DFT results

* F6FeMo (#148): r2SCAN meta-GGA magnetic polarization (J = μ_0M) from r2SCAN 0.22 T
* CaRuGe (P4/nmm): GGA-PBEsol cell volume per atom 20.2 Å^3/atom
* MgMn2O6Pd (#65): r2SCAN+U formation energy from the elements -1.83 eV/atom
* As5Li11Si6Te22 (#1): r2SCAN+rVV10 cell volume per atom 26.8 Å^3/atom
* GaGeMo (#43): PBEsol with the coupling to phonons electronic specific heat coefficient γ 5.97 mJ/(mol K²)
* O5SnW (#107): PET-OMat-S+D3(BJ) (machine-learned potential) minimum optical phonon frequency ω_min at the Γ point (imaginary modes negative) -154.8 cm⁻¹
* crednerite (CuMnO2): r2SCAN+U+rVV10 crystallographic density D_x 5.47 g/cm3, E_hull (compound itself excluded from the hull) -12 meV atom⁻¹ [measured: density 5.3 g/cm³ (crednerite)]
* K2HP3O9 (P1): r2SCAN meta-GGA crystallographic density D_x 2.11 g/cm3, E_hull (compound itself excluded from the hull) 30 meV atom⁻¹, energy of cohesion 4.88 eV/atom